Simulation summary

formula; space group; system; method; DFT (RPBE) adsorption energy for O* [eV]; RPBE-calculated adsorption energy E_ads for OOH [eV]; energy of adsorption of O minus that of OOH using the Hammer–Hansen–Nørskov revised PBE (RPBE) functional [eV]
Ni8In7SnO24; R3; (10-11) surface, slab: large; RPBE; 2.73; 3.56; -0.83